First-principles data

Q: What does PET-OMat-S (machine-learned potential) give for the manganese platinum telluride MnPtTe4 in P2/m, monoclinic?
A: The cell volume V (6 atoms) is 156.3 Å³.

Q: What does revTPSS give for face-centered cubic Au?
A: The volume of the unit cell is 68.07 Å³, the number of atoms in the cell is 4 and the volume per atom is 17.02 Å³.

Task: estimate the r2SCAN+rVV10 result for NaTiF5 in P21/m.
Answer: unit cell volume (Z = 2) 188.2 Å³ and volume per atom 13.44 Å³

Task: estimate the EAM (force field) result for CoPt5Cu4 intermetallic in P4/mmm, tetragonal.
Answer: unit-cell volume 128.2 Å³ and number of atoms in the cell 10

Task: estimate the r²SCAN result for Ga2MgSe3Te in P1, triclinic.
Answer: cell volume V (7 atoms) 191.6 Å³

Task: estimate the revPBE result for CdI2-type Br2Co (remark: it relaxed far from the starting structure).
Answer: unit-cell volume 106.9 Å³ and number of atoms in the cell 3

Q: What does r2SCAN+U+rVV10 give for the lithium cobalt oxide LiCo2O4 in C2/c, monoclinic?
A: The cell volume V (Z = 4) is 250.6 Å³ and the volume per atom is 8.950 Å³.

Q: What does MACE-MPA-0 (machine-learned potential) give for the palladium telluride PdTe2 in P-3m1, trigonal?
A: The unit-cell volume (Z = 1) is 76.23 Å³.

Q: What does r2SCAN+U give for ClF2Fe in P4/mmm, tetragonal?
A: The unit cell volume (4 atoms) is 70.40 Å³.

Task: estimate the GGA-PBEsol result for AlCu2InS2Se2 in C2, monoclinic.
Answer: unit cell volume 334.8 Å³ and number of formula units Z 2

Task: estimate the PET-OMAD-S (machine-learned potential) result for SnSi11 in Pmm2.
Answer: conventional cell volume 252.2 Å³ and number of atoms in the cell 12

Q: What does DFT-LDA give for GaInP2 in P3m1?
A: The volume of the unit cell (8 atoms) is 176.9 Å³.

Task: estimate the PET-OMat-S (machine-learned potential) result for Ti6CoCu intermetallic in I4/mmm, tetragonal.
Answer: volume of the unit cell 246.7 Å³ and number of atoms in the cell 16

Q: What does DFT-LDA give for AgCuIn4 intermetallic in P4/mmm, tetragonal?
A: The unit-cell volume is 128.4 Å³ and the number of formula units Z is 1.

Task: estimate the MACE-MPA-0 (machine-learned potential) result for MgPb2SnSe4 in P2/m.
Answer: conventional cell volume (Z = 1) 218.8 Å³

Q: What does GGA-PBE give for Al4AsP2Sb in Pmm2, orthorhombic?
A: The unit-cell volume is 188.8 Å³ and the number of formula units Z is 1.